Computed values

[Boltzmann equation in r2SCAN] Rb2WO2F4 (space group P21/m): ratio of largest to smallest principal lattice thermal conductivity at room temperature from the phonon Boltzmann equation at the r²SCAN level = 1.17, smallest principal value of the lattice thermal conductivity tensor at room temperature from the Boltzmann transport equation with r²SCAN = 0.63 W/(m·K), average κL (r2SCAN, 300 K) = 0.67 W/(m·K)
[r2SCAN+U] Rh2WO6 (space group P4_2/mnm): modulus of rigidity (G) = 92 GPa, Young's modulus = 246 GPa
[DFT (r2SCAN)] Ag3Te6BrCl2 (space group P1): theoretical VBM–CBM gap = 0.00 eV
[DFT (r2SCAN)] SrIrF6 (space group P-1): VBM offset between the two spin channels = 0.25 eV, energy separation between the spin-up and spin-down conduction band minima = 2.60 eV
[DFT (r2SCAN)] Ir2GaSn (space group P-6m2): cell volume per atom = 17.9 Å³ per atom
[DFT (r2SCAN)] Y2PtAgAl4 (space group Amm2): real part ε1 of the complex permittivity for 633 nm light = 0.97, imaginary part of the dielectric constant at a wavelength of 633 nm = 24
[DFT (r2SCAN)] Rb2CrO4 (space group Pnma): max. polar LO freq. = 976 cm⁻¹
[DFT (r2SCAN)] CeMnNi4 (space group F-43m): Ce 5d partial density of states at the Fermi level per eV per Ce atom = 0.28, Ce 4f partial density of states at the Fermi level per eV per Ce atom = 0.75, Mn 3d partial density of states at the Fermi level per eV per Mn atom = 0.23, Ni 3d partial density of states at the Fermi level per eV per Ni atom = 0.26